{"compound": "TiZn8In7P8S8", "space_group": "R3m", "method": "B3LYP", "volume per atom [A^3/atom]": 23.9}
{"compound": "VBiCa2O6", "space_group": "Cmc21, No. 36", "method": "DFT-r2SCAN", "volume per atom [A^3/atom]": 14.7}
{"compound": "InAl2N3", "space_group": "P3m1", "system": "+2.25% biaxial strain in the (10-10) plane", "method": "DFT-r2SCAN", "volume per atom [A^3/atom]": 12.4}
{"compound": "Fe2S3N", "space_group": "C2/m, No. 12", "system": "C2/m-ordered, unlike-pair fraction 50%", "method": "r2SCAN+rVV10", "volume per atom [A^3/atom]": 11.8}